First-principles data

Rh overlayer on Pt(111) | VASP (RPBE) | d-band centre -1.50 eV | lowest exchange energy with the second layer -0.45 eV | overpotential of oxygen reduction 1.40 V | overpotential of hydrogen evolution 0.29 V | dissolution potential 0.657 V
HfO₂Se₂Zr (space group R3m) | r2SCAN with independent particles and HSE06's gap, where absorption reaches 1 per μm (remark: by direct transitions alone, 0.27 eV above the indirect gap) | photon energy at which absorption reaches 1 per μm 2.52 eV
TaAs2 (space group C2/m), (20-1) surface | r2SCAN+rVV10 | work function 5.16 eV
CaOsO2S (space group P4/mmm) | DFT-PBE | lattice constant a 3.845 Å | lattice constant c 5.305 Å | density 6.233 g/cm³ | mean distance to the nearest neighbour 2.228 Å